{"compound": "tetragonal Nd₂Re₃Si₅", "space_group": "P4/mnc, no. 128", "method": "r2SCAN", "average Bader volume of Nd [Å³]": 18.4, "average Bader volume of Re [Å³]": 19.7, "average Bader volume of Si [Å³]": 15.4}
{"compound": "tetragonal HgMg₂S₄Zn", "space_group": "I4̄2m, no. 121", "method": "r2SCAN", "volume [Å³ per atom]": 22.6}
{"compound": "triclinic Cu₂MgMn₄O₂₄P₆", "space_group": "P1, no. 1", "method": "r²SCAN+U shifted to the HSE06 gap", "zero-frequency electronic refractive index": 1.81, "high-frequency dielectric constant": 3.28, "RI at 589 nm": 1.88, "long-wavelength Δn": 0.146, "birefringence Δn at 589 nm": 0.166, "Abbe number Vd": 13}
{"compound": "(101̄0) hexagonal Pd₂SiY surface", "space_group": "P6₃/mmc, no. 194", "system": "3.7 Å thin film", "method": "HSE06", "work function φ [eV]": 3.52}